Computed values

CuAu₂AsO₄ (No. 1), temperature: 300 by PET-OMAD, anharmonic (SCPH), at 300 K, on a structure that the potential relaxed and DFT didn't -> volume at 300 K from SCPH with a machine-learned potential 15.76 Å3/atom